Calculated properties

Compound, Method, Remark, Result
rhombohedral ZnPdF6(01-12)/rhombohedral CdCN2(01-12) junction, r2SCAN+rVV10, -, work of separation per unit area 0.658 J/m2; shortest interatomic distance across the interface 2.26 angstrom; interfacial dipole shift 2.34 eV
C2/c Rb2PaF7(001) on P2/c ScTaO4(11-1), r2SCAN+rVV10, -, work of separation per unit area 1.19 J/m2; shortest interatomic distance across the interface 2.05 angstrom; interfacial dipole shift -1.15 eV
P21 HfZrO4(001) [ferroelectric hafnia (100)] on P-3m1 MgI2(0001), r2SCAN+rVV10, -, work of separation per unit area 0.26 J/m2; shortest interatomic distance across the interface 3.37 angstrom; interfacial dipole shift 0.16 eV
tetragonal Ba2Nb5O9(001)/cubic Rb2O(111) junction, r2SCAN+rVV10, this method failed a lab check: work of separation, work of separation per unit area 1.25 J/m2
HfO2(100) (polar orthorhombic hafnia structure) with an Au(111) overlayer, r2SCAN+rVV10, this method failed a lab check: a work of adhesion's change between two substrates, interface separation energy 0.640 J/m2; interfacial work of adhesion (bounded above by 2γ of the metal) 0.641 J/m2; θc 118 degrees
Fm-3m Au(110) on Pnma P2O5(100), r2SCAN+rVV10, this method failed a lab check: work of separation, work of separation per unit area 0.250 J/m2
monoclinic Y2GeO5(20-1)/trigonal HfSe2(0001) junction, r2SCAN+rVV10, -, work of separation per unit area 0.55 J/m2; shortest interatomic distance across the interface 1.97 angstrom; interfacial dipole shift -1.08 eV
monoclinic Ni5Ge3(100)/cubic BaS(100) junction, r2SCAN+rVV10, this method failed a lab check: work of separation, work of separation per unit area 1.66 J/m2
TiN(110) (rock salt structure) with a Mo(110) overlayer, r2SCAN+rVV10, -, interface separation energy 3.85 J/m2; interfacial work of adhesion (bounded above by 2γ of the metal) 3.85 J/m2; θc 81.7 degrees; interface distance d_int 1.96 angstrom
orthorhombic GeAsSe(001)/orthorhombic SrCO3(101) junction, r2SCAN+rVV10, -, work of separation per unit area 0.242 J/m2; shortest interatomic distance across the interface 3.03 angstrom; interfacial dipole shift 0.198 eV
tetragonal FeNi(001)/hexagonal MoTe2(0001) junction, r2SCAN+rVV10, this method failed a lab check: work of separation, work of separation per unit area 1.48 J/m2
F-43m GaAs(100) on Fm-3m RbF(100), r2SCAN+rVV10, -, work of separation per unit area 0.54 J/m2; shortest interatomic distance across the interface 2.05 angstrom; interfacial dipole shift 2.64 eV
HfO2(110) (polar orthorhombic hafnia structure) with a Nb(110) overlayer, r2SCAN+rVV10, this method failed a lab check: a work of adhesion's change between two substrates, interface separation energy 2.13 J/m2; interfacial work of adhesion (bounded above by 2γ of the metal) 2.13 J/m2; θc 98.0 degrees
monoclinic Ni3Sn4(001)/hexagonal Pt2Si3(10-10) junction, r2SCAN+rVV10, -, work of separation per unit area 1.97 J/m2; shortest interatomic distance across the interface 2.26 angstrom; contact potential difference -0.511 eV
"orthorhombic PtGe2(101)/cubic Cu(110) junction, coincidence cell 3", r2SCAN+rVV10, -, work of separation per unit area 2.58 J/m2; shortest interatomic distance across the interface 2.30 angstrom
orthorhombic ZrO2(210)/orthorhombic AlGaN2(100) [wurtzite (11-20)] junction, r2SCAN+rVV10, -, work of separation per unit area 2.13 J/m2; shortest interatomic distance across the interface 1.81 angstrom; interfacial dipole shift -0.51 eV